DFT results

KAgSe [P4/nmm]
functional: HSE06
volume of the unit cell: 158.8 Å³
number of atoms in the cell: 6

OsO$_2$ [P4$_2$/mnm]
functional: LDA
unit-cell volume (Z = 2): 62.00 Å³

InAl$_2$P$_2$As [Imm2]
functional: PBEsol
unit cell volume: 273.1 Å³
number of atoms in the cell: 12
volume per atom: 22.76 Å³

Ni$_2$CoPd [P4/mmm]
functional: EAM (force field)
cell volume: 48.47 Å³
number of atoms in the cell: 4

AlSeF [C2/m]
functional: SevenNet-0+D3(BJ) (machine-learned potential)
volume of the unit cell: 231.0 Å³
number of atoms in the cell: 12

CsCl-type NiGa
functional: r2SCAN
unit-cell volume: 23.84 Å³
number of formula units Z: 1

TiZnCu2S4 [I-4]
functional: r2SCAN
unit cell volume (Z = 2): 301.3 Å³
volume per atom: 18.83 Å³

Au7Cu [Fm-3m]
functional: PBEsol
conventional cell volume (32 atoms): 525.9 Å³

GeSi$_3$ [Cc]
functional: Tersoff (force field)
cell volume V: 303.3 Å³
number of formula units Z: 4
volume per atom: 18.95 Å³

TiSiC2 [P63mc]
functional: PET-MAD-S 1.6 (machine-learned potential)
unit-cell volume: 93.94 Å³
number of atoms in the cell: 8

ZrTiSe4 [P-3m1]
functional: PBE+D3(BJ)
conventional cell volume: 134.1 Å³
number of atoms in the cell: 6

BPH [P-3m1]
functional: r2SCAN
cell volume (Z = 2): 71.52 Å³
volume per atom: 11.92 Å³

Ti$_3$Co$_5$B$_2$ [P4/mbm]
functional: r2SCAN
volume of the unit cell (Z = 2): 216.4 Å³
volume per atom: 10.82 Å³

TlCu$_2$VO$_4$ [P4$_2$/n]
functional: r2SCAN
unit cell volume: 310.1 Å³
number of atoms in the cell: 16

Fe$_4$N [P-43m]
functional: LDA
cell volume (5 atoms): 47.88 Å³

ScGaS$_3$ [Cmc2$_1$]
functional: HSE06+D3
unit-cell volume: 418.0 Å³
number of formula units Z: 4
volume per atom: 20.90 Å³

Nb6OsPd [Pm-3]
functional: r2SCAN
cell volume V: 137.4 Å³
number of formula units Z: 1
volume per atom: 17.17 Å³

TlSb [P6$_3$mc]
functional: r²SCAN+rVV10
unit-cell volume: 147.0 Å³
number of atoms in the cell: 4
volume per atom: 36.76 Å³

GaS [R-3m]
functional: r²SCAN+D3(BJ)
unit cell volume (hexagonal axes): 258.0 Å³
number of formula units Z: 6

HgBa2Ca2Cu3O8 [P4/mmm]
functional: PET-OMAD-S (machine-learned potential)
unit cell volume (16 atoms): 233.5 Å³

face-centered cubic Pt
functional: PET-OMAD-S (machine-learned potential)
cell volume (4 atoms): 59.99 Å³
volume per atom: 15.00 Å³

V$_5$Si [Cmmm]
functional: PET-MAD-S 1.6 (machine-learned potential)
unit cell volume: 158.0 Å³
number of atoms in the cell: 12

BeTe [P4$_2$/mnm]
functional: PET-MAD-S 1.6 (machine-learned potential)
unit cell volume (Z = 4): 190.4 Å³
volume per atom: 23.80 Å³

SrRu2Ga3 [P6/mmm]
functional: PBEsol
cell volume (Z = 1): 107.7 Å³
volume per atom: 17.95 Å³